DFT results

InGaTe3 (space group Cmc21) by rVV10 => cell volume V 669.6 Å³, number of formula units Z 4
hafnium nitride Hf₆N (space group P3̄1m, No. 162) by r²SCAN => unit cell volume (7 atoms) 137.5 Å³
alpha-NaFeO2-type KBiSe₂ by r²SCAN+rVV10 => cell volume (hexagonal axes) 358.8 Å³, number of atoms in the cell 12
intermetallic HfPdNiGa (space group F4̄3m, No. 216) by GGA-PBEsol => conventional cell volume (Z = 4) 236.2 Å³, volume per atom 14.76 Å³